Simulation summary

At the r²SCAN level, PdAg₆Au (P-6m2, hexagonal) shows a Pd-4d N(EF) per eV per Pd atom of 0.18, an Ag-4d N(EF) per eV per Ag atom of 0.037 and an Au-5d N(EF) per eV per Au atom of 0.047. According to r²SCAN, Sc₃Ni₂In (P4/mmm, tetragonal) has a Sc-3d N(EF) per eV per Sc atom of 0.59, a Ni-3d N(EF) per eV per Ni atom of 0.46, an In-5s N(EF) per eV per In atom of 0.031 and an In-5p N(EF) per eV per In atom of 0.32. According to r²SCAN, Ni₇Sn₂GeAs₂ (I4/mmm, tetragonal) has a Ni-3d N(EF) per eV per Ni atom of 0.28, a Sn-5s N(EF) per eV per Sn atom of 0.075, a Sn-5p N(EF) per eV per Sn atom of 0.25, a Ge-4s N(EF) per eV per Ge atom of 0.024, a Ge-4p N(EF) per eV per Ge atom of 0.15 and an As-4s N(EF) per eV per As atom of 0.018. At the r²SCAN level, Ca₃Mg₇Pd₄ (C2/m, monoclinic) shows a Ca-3d N(EF) per eV per Ca atom of 0.47 and a Pd-4d N(EF) per eV per Pd atom of 0.10. At the r²SCAN level, CaFe₆Ge₆ (Immm, orthorhombic) shows a Ca-3d N(EF) per eV per Ca atom of 0.15, a Fe-3d N(EF) per eV per Fe atom of 0.34, a Ge-4s N(EF) per eV per Ge atom of 0.018 and a Ge-4p N(EF) per eV per Ge atom of 0.097. At the r²SCAN level, SrCa₂Pd₇B₂ (R-3m, rhombohedral) shows a Sr-4d N(EF) per eV per Sr atom of 0.12, a Ca-3d N(EF) per eV per Ca atom of 0.20, a Pd-4d N(EF) per eV per Pd atom of 0.10 and a B-2p N(EF) per eV per B atom of 0.31. According to r²SCAN, HfIrGa (Pnma) has a Hf-5d N(EF) per eV per Hf atom of 0.60, an Ir-5d N(EF) per eV per Ir atom of 0.31, a Ga-4s N(EF) per eV per Ga atom of 0.026 and a Ga-4p N(EF) per eV per Ga atom of 0.31. At the r²SCAN level, Ca₂IrZn₂ (Immm, orthorhombic) shows a Ca-3d N(EF) per eV per Ca atom of 0.36, an Ir-5d N(EF) per eV per Ir atom of 0.35 and a Zn-3d N(EF) per eV per Zn atom of 0.012. According to r²SCAN, SrAu₄Al₈Si (I4/mmm, tetragonal) has a Sr-4d N(EF) per eV per Sr atom of 0.26, an Au-5d N(EF) per eV per Au atom of 0.040, an Al-3p N(EF) per eV per Al atom of 0.23 and a Si-3p N(EF) per eV per Si atom of 0.20. According to r2SCAN+rVV10, Ge5As2Te8 (C2/m) has a Ge-4s N(EF) per eV per Ge atom of 0.091, a Ge-4p N(EF) per eV per Ge atom of 0.11, an As-4s N(EF) per eV per As atom of 0.016, an As-4p N(EF) per eV per As atom of 0.33, a Te-5s N(EF) per eV per Te atom of 0.014 and a Te-5p N(EF) per eV per Te atom of 0.24. At the r2SCAN+rVV10 level, La6AlSb2 (P-62m) shows a La-5d N(EF) per eV per La atom of 0.60, a La-4f N(EF) per eV per La atom of 0.055, an Al-3p N(EF) per eV per Al atom of 0.16, a Sb-5s N(EF) per eV per Sb atom of 0.006 and a Sb-5p N(EF) per eV per Sb atom of 0.065. According to r²SCAN, Mg₃Ni₂Si (Fd-3m, cubic) has a Ni-3d N(EF) per eV per Ni atom of 0.52 and a Si-3p N(EF) per eV per Si atom of 0.48. At the r²SCAN level, Y₄NS₃ (I4/mmm, tetragonal) shows an Y-4d N(EF) per eV per Y atom of 0.58, a N-2p N(EF) per eV per N atom of 0.071 and a S-3p N(EF) per eV per S atom of 0.054. According to r²SCAN, MoMn₂ (Fd-3m, cubic) has a Mo-4d N(EF) per eV per Mo atom of 0.67 and a Mn-3d N(EF) per eV per Mn atom of 0.54. At the r²SCAN level, V3Cr2Ni (P4/mmm) shows a V-3d N(EF) per eV per V atom of 0.74, a Cr-3d N(EF) per eV per Cr atom of 0.40 and a Ni-3d N(EF) per eV per Ni atom of 0.48. According to r²SCAN, MgAg2Zn (P4/mmm) has an Ag-4d N(EF) per eV per Ag atom of 0.030 and a Zn-3d N(EF) per eV per Zn atom of 0.004. At the r²SCAN level, Ba₂Pt₄Zn₃In (P-4m2, tetragonal) shows a Ba-5d N(EF) per eV per Ba atom of 0.44, a Pt-5d N(EF) per eV per Pt atom of 0.21, a Zn-3d N(EF) per eV per Zn atom of 0.007, an In-5s N(EF) per eV per In atom of 0.082 and an In-5p N(EF) per eV per In atom of 0.69. At the r²SCAN level, Y₃RhPt (P2₁/c, monoclinic) shows an Y-4d N(EF) per eV per Y atom of 0.79, a Rh-4d N(EF) per eV per Rh atom of 0.22 and a Pt-5d N(EF) per eV per Pt atom of 0.12. According to r2SCAN+rVV10, Y₂RhBi (P2₁/m, monoclinic) has an Y-4d N(EF) per eV per Y atom of 0.15, a Rh-4d N(EF) per eV per Rh atom of 0.14, a Bi-6s N(EF) per eV per Bi atom of 0.006 and a Bi-6p N(EF) per eV per Bi atom of 0.24. At the r²SCAN level, Ba₂PtSi (P2₁/m, monoclinic) shows a Ba-5d N(EF) per eV per Ba atom of 0.51, a Pt-5d N(EF) per eV per Pt atom of 0.20 and a Si-3p N(EF) per eV per Si atom of 0.35. At the r²SCAN level, SrAgGa₂Sn (Imm2, orthorhombic) shows a Sr-4d N(EF) per eV per Sr atom of 0.23, an Ag-4d N(EF) per eV per Ag atom of 0.049, a Ga-4s N(EF) per eV per Ga atom of 0.048, a Ga-4p N(EF) per eV per Ga atom of 0.19, a Sn-5s N(EF) per eV per Sn atom of 0.022 and a Sn-5p N(EF) per eV per Sn atom of 0.29. At the r²SCAN level, CaNi2As2 (I4/mmm) shows a Ca-3d N(EF) per eV per Ca atom of 0.25, a Ni-3d N(EF) per eV per Ni atom of 0.61, an As-4s N(EF) per eV per As atom of 0.033 and an As-4p N(EF) per eV per As atom of 0.30. According to r2SCAN+rVV10, Bi4Sb3Te (Pm) has a Bi-6s N(EF) per eV per Bi atom of 0.019, a Bi-6p N(EF) per eV per Bi atom of 0.69, a Sb-5s N(EF) per eV per Sb atom of 0.067, a Sb-5p N(EF) per eV per Sb atom of 0.18, a Te-5s N(EF) per eV per Te atom of 0.084 and a Te-5p N(EF) per eV per Te atom of 0.30. According to r2SCAN+U, AgCu₄F₈ (C2/m, monoclinic) has an Ag-4d N(EF) per eV per Ag atom of 0.056, a Cu-3d N(EF) per eV per Cu atom of 2.36 and a F-2p N(EF) per eV per F atom of 0.23. At the r²SCAN level, RhPtZnIn (Pmmm, orthorhombic) shows a Rh-4d N(EF) per eV per Rh atom of 0.41, a Pt-5d N(EF) per eV per Pt atom of 0.14, a Zn-3d N(EF) per eV per Zn atom of 0.008, an In-5s N(EF) per eV per In atom of 0.044 and an In-5p N(EF) per eV per In atom of 0.19. According to r²SCAN, Sc₄FeTe (C2/c, monoclinic) has a Sc-3d N(EF) per eV per Sc atom of 0.47, a Fe-3d N(EF) per eV per Fe atom of 0.41, a Te-5s N(EF) per eV per Te atom of 0.008 and a Te-5p N(EF) per eV per Te atom of 0.041. According to r²SCAN, Y₄AuSe₂S (P2/m, monoclinic) has an Y-4d N(EF) per eV per Y atom of 0.82, an Au-5d N(EF) per eV per Au atom of 0.067, a Se-4p N(EF) per eV per Se atom of 0.11 and a S-3p N(EF) per eV per S atom of 0.057. At the r²SCAN level, Fe₅IrPt₂ (I4/mmm, tetragonal) shows a Fe-3d N(EF) per eV per Fe atom of 0.86, an Ir-5d N(EF) per eV per Ir atom of 0.33 and a Pt-5d N(EF) per eV per Pt atom of 0.32. At the r²SCAN level, CsNa₄Cu₃F₁₂ (Im-3, cubic) shows a Cu-3d N(EF) per eV per Cu atom of 2.32 and a F-2p N(EF) per eV per F atom of 0.65. According to r²SCAN, V₂Ni₅Ir₂ (P-1, triclinic) has a V-3d N(EF) per eV per V atom of 1.00, a Ni-3d N(EF) per eV per Ni atom of 0.94 and an Ir-5d N(EF) per eV per Ir atom of 0.73. At the r²SCAN level, V₄WS₈ (P6₃/mmc, hexagonal) shows a W-5d N(EF) per eV per W atom of 0.36, a V-3d N(EF) per eV per V atom of 0.10 and a S-3p N(EF) per eV per S atom of 0.010. According to r²SCAN, MnCoGe (P-62m, hexagonal) has a Mn-3d N(EF) per eV per Mn atom of 0.24, a Co-3d N(EF) per eV per Co atom of 0.21, a Ge-4s N(EF) per eV per Ge atom of 0.049 and a Ge-4p N(EF) per eV per Ge atom of 0.24.